Q: What does RPBE give for the trigonal Ti6N7 (0001) surface (space group P-3m1) (remark: on (0001), O nearest to Ti, H to N)?
A: The activation barrier Ea for dissociating gaseous H2O on the surface, calculated with the RPBE functional is 0.40 eV and the H2O dissociation TS energy (RPBE) is 0.40 eV.